DFT results

When C<sub>8</sub>H<sub>8</sub>O<sub>4</sub>Zn (space group P-1, no. 2) is calculated with r²SCAN+rVV10, the zz component of the Zn electric-field-gradient tensor in its principal axis system is -3.52 ×10²¹ V/m², the η of the EFG at Zn is 0.65, the absolute value of eQV_zz/h at the zinc nucleus is 10.4 MHz and the maximum zinc nuclear quadrupole resonance (NQR) frequency is 2.92 MHz.
We ran r²SCAN+rVV10 on Sc<sub>4</sub>BiSb<sub>2</sub>Te (space group P2/m, no. 10) and found that its C46 is 18.9 GPa.
We ran r2SCAN on Ta<sub>2</sub>Pt<sub>9</sub>Al (space group P4/mmm, no. 123) and found that its wavelength of the reflectance dip is 700 nm and its R at the reflectance dip is 51 %.
When monoclinic YO(OH) is calculated with r2SCAN, the C46 is 11.9 GPa.